Calculated properties

[DFT-PBEsol] BaLa2O4 (No. 63): lowest q = 0 optical phonon frequency ν_opt (minus sign if imaginary) = 29.99 cm⁻¹
[HSEsol] Zn2MoO4(TeO3) (No. 4): calculated band gap E_g = 4.82 eV
[r2SCAN+rVV10 with HSE06 band edges] Na2S5(110) [Pnma] deposited on GaAs(100) [F-43m], fit 2: band offset VBM(film) − VBM(substrate) = -1.08 eV, band offset CBM(film) − CBM(substrate) = 0.394 eV
[HSE06 + spin-orbit coupling] Al2Si2O7 (No. 12), electrons: absolute Seebeck coefficient S(T = 900 K) at doping level N = 1e+18 cm⁻³ = -526 μV K⁻¹, absolute Seebeck coefficient S(T = 900 K) at doping level N = 1e+19 cm⁻³ = -329 μV K⁻¹, absolute Seebeck coefficient S(T = 900 K) at doping level N = 1e+20 cm⁻³ = -149 μV K⁻¹
[r2SCAN with HSE06 band edges] chalcopyrite AgAlS2 (I-42d), Al on S's site (remark: further charges may be stable): (3+/2+) level relative to the valence band maximum = 0.80 eV, (3+/2+) level's depth below the conduction band minimum = 2.35 eV, (2+/+) level relative to the valence band maximum = 0.83 eV, (2+/+) level's depth below the conduction band minimum = 2.33 eV, (+/0) level relative to the valence band maximum = 1.79 eV, (+/0) level's depth below the conduction band minimum = 1.36 eV
[DFT-r2SCAN] orthorhombic BaSi2: average on-site IFC (Ba) = 54 N/m, average on-site IFC (Si) = 133 N/m
[DFT-HSE06] TaTi2Mo13 (No. 123): enthalpy of formation = -0.10 eV/atom
[r2SCAN+rVV10 with HSE06 band edges] MoTe2(0001) [P6_3/mmc] deposited on CuBSe2(101) [I-42d], fit 2: band offset VBM(film) − VBM(substrate) = -0.278 eV, band offset CBM(film) − CBM(substrate) = -1.41 eV